| crystal | space group | system | method | phonon frequency below which 50% of the heat is carried [cm-1] | phonon frequency below which 90% of the heat is carried [cm-1] |
|---|---|---|---|---|---|
| VS | P63/mmc | temp. 600 K | DFT (r2SCAN) | 87 | 188 |